Simulation summary

tetragonal ZnCoGeO4 (P4_122, No. 91); r2SCAN+U; volume 10.5 Å³ per atom
W2MoCoB3 (Cmcm), (001) surface, ending in half a plane of Co over WB; DFT (r2SCAN); work function 4.70 eV
C5H6AgNO3 (P21/c); r2SCAN+rVV10 shifted to the HSE06 gap; onset of direct absorption at 1 per μm 4.96 eV; computed onset above band gap 0.10 eV; onset of direct absorption at 10 per μm 5.66 eV; direct absorption at 589 nm 0.00 per μm; efficiency of an ideal solar cell 0.5 μm thick by direct absorption 0.0 %
hexagonal Mn4GaGe (P-6m2, No. 187); DFT (r2SCAN); density 6.94 g/cm³; energy above competing phases 14 meV/atom; cohesive energy 3.45 eV/atom; states at Fermi level 0.47 per eV per atom
tetragonal W4Mo3 (I4/mmm, No. 139), +1% uniaxial strain along [110]; DFT (PBEsol); volume 15.6 Å³ per atom
Pd4Au4Ge (I4/mmm); DFT (r2SCAN); lowest optical phonon at the zone centre (negative if imaginary) 66.10 cm⁻¹
trigonal Ba2MnO3 (P-3m1, No. 164), at 16 GPa; hybrid DFT (HSE06); net magnetic moment 0.83 μB per atom
Mg2CdHgSe4 (I-4); DFT (PBEsol); hole mass (harmonic mean over directions) 0.294 m_e; shear modulus (Hill average) 14.71 GPa; Young's modulus (Hill average) 40.12 GPa; highest zone-centre vibration of the computed cell 286.2 cm⁻¹; energy of mixing from MgHgSe2 and MgCdSe2 in the I-42d structure 0.450 meV/atom; Poisson's ratio (Hill average) 0.364
monoclinic Mn2PtSe6 (C2/m, No. 12); r2SCAN+rVV10; rms displacement along one axis at 0 K (Mn) 0.043 Å; rms displacement along one axis at 0 K (Pt) 0.030 Å; rms displacement along one axis at 0 K (Se) 0.042 Å
rhombohedral Rh2AgSn4 (R-3m, No. 166); DFT (r2SCAN); resistivity times mean free path along worst axis 35.1 ×10⁻¹⁶ Ω m²
monoclinic Ga2WN4 (P2_1, No. 4); r2SCAN+rVV10; formation energy -0.53 eV per atom
tetragonal In4GaP5 (I-4, No. 82); PBEsol0+SOC; computed smallest direct gap 2.258 eV [experiment: Ga0.2In0.8P (alloy, F-43m): band gap 1.54 eV (single crystal, 300 K, direct, absorption)]
HfZrO4 (Pc, No. 7), Ti_Hf-Ga_Hf complex, an ordered alloy; PBE0 (remark: the host may rearrange around Ga_Hf–Ti_Hf(+1)); transition level above valence band (+1/0) 1.01 eV
Ca3(BO3)P (P63/mmc); DFT (r2SCAN); electrons per atom (filled shells, B 2p) 1.0; band centre from the valence band top (filled shells, B 2p) -5.72 eV; electrons per atom (filled shells, P 3p) 5.0; band centre from the valence band top (filled shells, P 3p) -0.48 eV; electrons per atom (filled shells, O 2p) 5.2; band centre from the valence band top (filled shells, O 2p) -4.17 eV
CdI2-type CoBr2; HSE06+D3 (remark: D3 may have made this false; near a switch in D3); elastic constant C44 7.6 GPa
tetragonal ScMo2Al4 (I4/mmm, No. 139); DFT-LDA; volume 15.8 Å³ per atom
cubic Y4IrIn (F-43m, No. 216), (110) facet, Y6Ir2In2-terminated, with In beneath; DFT (r2SCAN); work function 3.15 eV
tetragonal CH3LaO7S (P4_3, No. 78); r2SCAN+rVV10; mean electron effective mass 10.00 electron masses
orthorhombic ScHf2CuAu2Zn3 (Amm2, No. 38); DFT (r2SCAN); electrons per atom (filled shells, Sc 3d) 2.0; band centre from the Fermi level (filled shells, Sc 3d) -2.07 eV; electrons per atom (filled shells, Hf 5d) 3.4; band centre from the Fermi level (filled shells, Hf 5d) -2.51 eV; electrons per atom (filled shells, Cu 3d) 9.7; band centre from the Fermi level (filled shells, Cu 3d) -3.32 eV
rhombohedral Nb2Co3Cu (R-3m, No. 166); LAK; density of states within about 0.2 eV of the Fermi level 1.111 states/eV per atom
trigonal WCrSi3C5 (P3m1, No. 156); PET-OMat-S (machine-learned potential); shear modulus (Hill average) 101.2 GPa; Young's modulus (Hill average) 257.4 GPa; elastic constant C11 342.3 GPa; elastic constant C12 107.5 GPa; elastic constant C13 90.87 GPa; elastic constant C33 429.2 GPa
rhombohedral BaZn2(PO4)2 (R-3, No. 148); DFT (r2SCAN); electrons per atom (filled shells, Ba 5p) 6.0; band centre from the valence band top (filled shells, Ba 5p) -10.25 eV; electrons per atom (filled shells, Zn 3d) 10; band centre from the valence band top (filled shells, Zn 3d) -4.19 eV; electrons per atom (filled shells, P 3p) 1.1; band centre from the valence band top (filled shells, P 3p) -5.02 eV
orthorhombic SrMgZn2Ga (Imm2, No. 44); DFT (r2SCAN) (remark: metallic, and in good metals electrons carry most of the heat); electronic thermal conductivity by Wiedemann Franz at 300 K 38 W/(m K); bulk over shear modulus 1.98; longitudinal sound speed 4.14 km/s; transverse sound speed 2.28 km/s; mean sound speed 2.54 km/s; Debye temperature 270 K; minimum lattice thermal conductivity 0.62 W/(m K)
cubic InCr4Se8 (F-43m, No. 216); DFT (r2SCAN); states at the Fermi level per eV per atom of its element (In 5s) 0.001; states at the Fermi level per eV per atom of its element (In 5p) 0.017; states at the Fermi level per eV per atom of its element (Cr 3d) 0.62; states at the Fermi level per eV per atom of its element (Se 4p) 0.63